DFT results

| formula | symmetry | theory | remark | result |
|---|---|---|---|---|
| (NH4)2TeBr6 | Fm-3m | r2SCAN+rVV10 | - | energy above hull (E_hull) 0.0 meV atom⁻¹; cohesive energy of the solid 2.89 eV atom⁻¹; mass density 3.55 g/cm³; formation energy with SOC -0.549 eV atom⁻¹ |
| FrCeAgTe3 | P2_1/m, #11 | r2SCAN+rVV10 | - | energy above hull (E_hull) 38 meV atom⁻¹; mass density 6.14 g/cm³; formation energy with SOC -1.113 eV atom⁻¹ |
| Cs3Ca2PuO6 | C2/m, #12 | r²SCAN | - | energy above hull (E_hull) 29 meV atom⁻¹; cohesive energy of the solid 4.74 eV atom⁻¹; mass density 6.09 g/cm³; formation energy with SOC -2.565 eV atom⁻¹ |
| K2PrCl5 | Pnma | r2SCAN+rVV10 | 4f levels left out | energy above hull (E_hull) 0.0 meV atom⁻¹; mass density 3.03 g/cm³ |
| La3SbAsN | P2_1/m, #11 | r2SCAN+rVV10 | - | energy above hull (E_hull) 114 meV atom⁻¹; cohesive energy of the solid 5.46 eV atom⁻¹; mass density 5.55 g/cm³; formation energy with SOC -1.573 eV atom⁻¹ |
| NpCl3F | C2/m, #12 | r2SCAN+rVV10 | - | energy above hull (E_hull) 36 meV atom⁻¹; cohesive energy of the solid 4.55 eV atom⁻¹; mass density 5.16 g/cm³; formation energy with SOC -2.575 eV atom⁻¹ |
| Ba6AuAs2P | P2_1/c, #14 | r2SCAN+rVV10 | - | energy above hull (E_hull) 91 meV atom⁻¹; cohesive energy of the solid 3.75 eV atom⁻¹; mass density 5.00 g/cm³; formation energy with SOC -1.065 eV atom⁻¹ |
| CaBiS2F | P4/nmm, #129 | r2SCAN+rVV10 | - | energy above hull (E_hull) 26 meV atom⁻¹; cohesive energy of the solid 4.35 eV atom⁻¹; mass density 5.20 g/cm³; formation energy with SOC -1.928 eV atom⁻¹ |
| Ca5CdSe6 | C2/m, #12 | r2SCAN+rVV10 | - | energy above hull (E_hull) 27 meV atom⁻¹; cohesive energy of the solid 4.43 eV atom⁻¹; mass density 4.31 g/cm³ |
| Cs2NbSeS2 | C2/m, #12 | r2SCAN+rVV10 | - | energy above hull (E_hull) 32 meV atom⁻¹; cohesive energy of the solid 4.28 eV atom⁻¹; mass density 3.85 g/cm³ |
| ordered In0.5Ga0.5As0.5P0.5 | R3m, #160 | r2SCAN+rVV10 | - | energy above hull (E_hull) 88 meV atom⁻¹; cohesive energy of the solid 3.42 eV atom⁻¹; mass density 5.03 g/cm³ |
| Li2TlInS4 | I-4 | r²SCAN | - | energy above hull (E_hull) 1 meV atom⁻¹; cohesive energy of the solid 3.38 eV atom⁻¹; mass density 4.11 g/cm³; formation energy with SOC -0.944 eV atom⁻¹ |